DFT results

We ran r2SCAN+U on FeLi2F4 (space group I4/mmm, #139) (remark: the magnetic order is undecided) and found that its magnetic moment is 0.00 μB per atom.
We ran PBEsol on PdFeS2 (space group P-6m2, #187) (ε_[0001] = -2%, uniaxial) (remark: doubtful) and found that its magnetic moment is 0.20 μB per atom.
When Y3Sr (space group P-6m2, #187) is calculated with r2SCAN, the magnetic moment is 0.03 μB per atom.
When Pt2Pd3 (space group I4/mmm, #139) is calculated with r2SCAN, the magnetic moment is 0.39 μB per atom.
We ran r2SCAN on Ga3Fe2Ba (space group Cmcm, #63) and found that its magnetic moment is 0.00 μB per atom.
When CuNi2Sc6 (space group Immm, #71) is calculated with r2SCAN, the magnetic moment is 0.00 μB per atom.
We ran r2SCAN on NiAgO3 (space group R-3, #148) and found that its magnetic moment is 0.20 μB per atom.
We ran GAM on Cu3Pd3Cr (space group P63/m, #176) (remark: not the ground state) and found that its magnetic moment is 0.57 μB per atom.
We ran r2SCAN on Pb2RuCaO6 (space group R3, #146) (R3 site ordering, fraction of unlike pairs = 43%) and found that its magnetic moment is 0.20 μB per atom.
We ran r2SCAN+rVV10 on Y2ZrGeTe6 (space group R-3m) and found that its magnetic moment is 0.00 μB per atom.
We ran r2SCAN on RhPt9Zn2 (space group P4/mmm) and found that its magnetic moment is 0.00 μB per atom.
When Fe3B2 (space group P4/mbm, #127) (pressurized to 1.5 GPa) is calculated with TASK, the magnetic moment is 1.45 μB per atom.